DFT results

PET-OMat-S (machine-learned potential) predicts that CdBeTiPb2 [P4/nmm] has a unit-cell volume of 242.3 Å³, a number of atoms in the cell of 10 and a volume per atom of 24.23 Å³.
r2SCAN gives MgPdAl [P-62m] a cell volume of 146.2 Å³ and a number of formula units Z of 3.
LDA predicts that In4P2AsSb [#121] has a conventional cell volume (16 atoms) of 445.4 Å³.
PBEsol gives Ru3Sn4 [#166] a unit-cell volume (hexagonal axes, Z = 3) of 382.2 Å³ and a volume per atom of 18.20 Å³.
HSE06 gives HfSnO [#156] a cell volume (3 atoms) of 64.41 Å³.
r2SCAN gives HfTaTi2N4 [Cmmm] a unit cell volume of 165.9 Å³ and a number of atoms in the cell of 16.
rVV10 predicts that SnSe [P21/m] has a volume of the conventional unit cell (4 atoms) of 113.7 Å³.
r2SCAN gives Y2Ni9Ga [#65] a unit cell volume (Z = 2) of 324.0 Å³.
r2SCAN predicts that Rb3PO4 [#62] has a unit cell volume (Z = 4) of 609.6 Å³.
PBEsol gives Pt4Sn [P4/m] a unit cell volume (Z = 4) of 317.2 Å³ and a volume per atom of 15.86 Å³.
r2SCAN predicts that Hf3CoTe [#11] has a conventional cell volume (10 atoms) of 202.0 Å³ and a volume per atom of 20.20 Å³.
PET-MAD-S 1.6 (machine-learned potential) predicts that MgPdZn2 [#139] has a unit-cell volume of 118.4 Å³ and a number of formula units Z of 2.